Calculated properties

DFT (PBEsol) predicts that BaAgIn4 in Cmcm has a volume of the conventional unit cell (24 atoms) of 629.0 Å³.
DFT (r2SCAN) gives hexagonal NaPSr in P63/mmc a volume of the conventional unit cell of 151.0 Å³ and a number of formula units Z of 2.
DFT (r2SCAN) gives trigonal As6GaIn5 in P3m1 a volume of the conventional unit cell (Z = 1) of 330.8 Å³ and a volume per atom of 27.56 Å³.
SCAN predicts that tetragonal GeSi3 in I-42d has a volume of the conventional unit cell of 330.4 Å³ and a number of formula units Z of 4.
SevenNet-0 (machine-learned potential) gives SrGaB2O6 in R-3 a volume of the conventional unit cell (hexagonal axes) of 350.6 Å³, a number of formula units Z of 3 and a volume per atom of 11.69 Å³.
PET-OMat-S (machine-learned potential) predicts that InGa4Sb2As3 in Imm2 has a volume of the conventional unit cell of 547.9 Å³ and a number of atoms in the cell of 20.
DFT (PBE) predicts that Rb2Li3InTe4 in C222 has a volume of the conventional unit cell of 659.2 Å³ and a number of formula units Z of 2.
SevenNet-l3i5 (machine-learned potential) gives orthorhombic O3TiZn in Cmc21 a volume of the conventional unit cell (Z = 4) of 218.5 Å³ and a volume per atom of 10.92 Å³.
DFT (r2SCAN) gives orthorhombic CuNi12RbSb2Zn9 in Pmm2 a volume of the conventional unit cell (Z = 1) of 353.0 Å³ and a volume per atom of 14.12 Å³.
PET-OMat-S (machine-learned potential) gives rhombohedral HfN7Zr6 in R-3m a volume of the conventional unit cell (hexagonal axes, Z = 3) of 506.8 Å³ and a volume per atom of 12.07 Å³.
DFT (r2SCAN) predicts that trigonal F3Pt in P321 has a volume of the conventional unit cell of 192.9 Å³ and a number of formula units Z of 3.
DFT (r2SCAN) gives hexagonal BRuTa in P-62m a volume of the conventional unit cell (9 atoms) of 109.5 Å³.